Computed values

| crystal | symmetry | functional | result |
|---|---|---|---|
| Tl5NpS5 | P-1 | r²SCAN+rVV10 | volume of the conventional unit cell (Z = 1) 309.4 Å³ |
| BaMgFeH6 | F-43m | DFT-PBE | volume of the conventional unit cell (36 atoms) 391.9 Å³ |
| Ag2GaAl2 | P-3m1 | SevenNet-l3i5 (machine-learned potential) | volume of the conventional unit cell 94.55 Å³; number of formula units Z 1 |
| P3N3F6 | Pnma | DFT-r2SCAN | volume of the conventional unit cell (Z = 4) 719.5 Å³ |
| MgHg2ZnSe4 | Aem2 | MACE-MPA-0 (machine-learned potential) | volume of the conventional unit cell 896.8 Å³; number of formula units Z 4 |
| LuPtSn | P-62m | DFT-PBEsol | volume of the conventional unit cell (9 atoms) 183.3 Å³ |
| Rb2Cu2SeS | Amm2 | r²SCAN+rVV10 | volume of the conventional unit cell 366.1 Å³; number of formula units Z 2 |
| Sc3AlN4 | Cmmm | RPBE | volume of the conventional unit cell 176.1 Å³; number of atoms in the cell 16 |
| Mo4Al3Ge5 | P1 | DFT-r2SCAN | volume of the conventional unit cell 179.4 Å³; number of atoms in the cell 12 |
| ordered Ga0.5Al0.5N | P3m1 | PW91 | volume of the conventional unit cell 45.16 Å³; number of atoms in the cell 4 |
| ZnGeO3 | R32 | DFT-PBEsol | volume of the conventional unit cell (hexagonal axes) 295.8 Å³; number of atoms in the cell 30; volume per atom 9.859 Å³ |
| Co3RuAl2 | P4mm | DFT-PBEsol | volume of the conventional unit cell (Z = 1) 70.84 Å³ |